Simulation summary

* BiInTe (Pnma), temperature: 600, bands: hse06, carriers: electrons, doping: 19: r²SCAN's bands fitted to HSE06's (with spin-orbit coupling) HSE06+SOC band gap of the bands used 0.25 eV
* Tl2HgSnSe4 (I-42m): r²SCAN's bands fitted to HSE06's (with spin-orbit coupling) HSE06+SOC band gap of the bands used 0.91 eV
* Sn₃As₄ (P-43m), temperature: 900, bands: hse06, carriers: holes, doping: 19: r²SCAN's bands fitted to HSE06's (with spin-orbit coupling) HSE06+SOC band gap of the bands used 1.09 eV
* γ′-vanadium(V) oxide, temperature: 900, bands: hse06, carriers: electrons, doping: 19: r²SCAN's bands fitted to HSE06's (with spin-orbit coupling) HSE06+SOC band gap of the bands used 3.01 eV
* CuAuGa₂Te₄ (Pc), temperature: 600, bands: hse06, carriers: holes, doping: 19: r²SCAN's bands fitted to HSE06's (with spin-orbit coupling) HSE06+SOC band gap of the bands used 0.72 eV
* Cu₉Sc₅Se₁₂ (P31m), temperature: 300, bands: hse06, carriers: electrons, doping: 19: r²SCAN's bands fitted to HSE06's (with spin-orbit coupling) HSE06+SOC band gap of the bands used 0.88 eV
* ordered Mg₀.₅Hg₀.₅Se (Pmn2₁): r²SCAN's bands fitted to HSE06's (with spin-orbit coupling) HSE06+SOC band gap of the bands used 1.31 eV
* YScSe₃ (Cmcm): r²SCAN's bands fitted to HSE06's (with spin-orbit coupling) HSE06+SOC band gap of the bands used 0.80 eV
* Ag₂ZnGeTe₄ (I-4), temperature: 300, bands: hse06, carriers: electrons, doping: 19: r²SCAN's bands fitted to HSE06's (with spin-orbit coupling) HSE06+SOC band gap of the bands used 0.68 eV
* KCuZrS3 (Cmcm): r²SCAN's bands fitted to HSE06's (with spin-orbit coupling) HSE06+SOC band gap of the bands used 1.54 eV
* Be2GeSiP4 (I-4): r²SCAN's bands fitted to HSE06's (with spin-orbit coupling) HSE06+SOC band gap of the bands used 1.55 eV
* TlAu₂InTe₄ (I222), temperature: 600, bands: hse06, carriers: holes, doping: 19: r²SCAN's bands fitted to HSE06's (with spin-orbit coupling) HSE06+SOC band gap of the bands used 0.75 eV
* Zr2N2S (P63/mmc): r²SCAN's bands fitted to HSE06's (with spin-orbit coupling) HSE06+SOC band gap of the bands used 1.42 eV